DFT results

Na2Pd9Hg (space group No. 123) / DFT-r2SCAN (remark: the magnetic order is undecided) / net moment 1.06 μB/formula unit
Cu3SiO3 (space group No. 17) / DFT-r2SCAN / net moment 0.00 μB/formula unit
Mn2CuNiIn8 (space group No. 89) / DFT-PBE / net moment 0.15 μB/formula unit
Cs2CaMnF6 (space group Fm-3m) / r2SCAN+U / net moment 5.0 μB/formula unit
C8H2Ni2O6 (space group R-3) / r2SCAN+rVV10 / net moment 0.00 μB/formula unit
NbMoCo8Al2 (space group No. 156) / DFT-r2SCAN (remark: another spin order may be lower) / net moment 13.74 μB/formula unit
Ti4TaNb2Hg (space group No. 139) / DFT-r2SCAN / net moment 2.3 μB/formula unit
La5Ge3 (space group No. 193) / optB86b-vdW / net moment 0.00 μB/formula unit
Sr5As2S2 (space group No. 14) / r2SCAN+rVV10 / net moment 0.00 μB/formula unit
YCo2SiP (space group I4mm) / HISS / net moment 1.52 μB/formula unit
MnCo (space group No. 65) / DFT-PBEsol (remark: not the ground state; doubtful) / net moment 0.74 μB/formula unit
A-site-ordered perovskite YCu3Mn4O12 / r2SCAN+U / net moment 10.0 μB/formula unit